DFT results

DFT-r2SCAN gives EuAgP (P63/mmc) a reflectance (450 nm) of 48 %, a reflectance (550 nm) of 42 %, a reflectance (633 nm) of 36 % and a reflectance (650 nm) of 35 %.